r2SCAN meta-GGA predicts that KGeAs [R3m] has a hot-electron energy loss rate due to polar optical phonons of 0.156 eV/ps, a hot-electron polar optical phonon emission time of 71.8 fs, a hot-carrier effective mass for electrons of 0.122 mₑ, a Fröhlich cooling rate of a hot hole of 0.296 eV/ps, a mean time between polar-phonon emission events for a hot hole of 36.8 fs and a hot-carrier effective mass (holes) of 0.485 mₑ.

r²SCAN+rVV10 gives Na2CdSe2 [P-4m2] a hot-electron energy loss rate due to polar optical phonons of 1.047 eV/ps, a hot-electron polar optical phonon emission time of 14.8 fs, a hot-carrier effective mass for electrons of 0.195 mₑ and an inverse effective permittivity 1/ε(∞) − 1/ε(0) for cooling by polar phonon emission of 0.0925.